Computed values

Ruddlesden-Popper Sr3Fe2O6 [I4/mmm] / r2SCAN+U / average linear thermal expansivity at T = 300 K from a full QHA calculation with r2SCAN+U: 12.6 ppm/K / proportion of the positive part of the thermal expansion coefficient α at 300 K cancelled by phonons with Grüneisen parameter γ < 0, from r2SCAN with a Hubbard U correction: 0.00 %; vs observed: linear thermal expansion coefficient 20 10⁻⁶/K (Ruddlesden-Popper, 298 to 1173 K, oxygen-excess)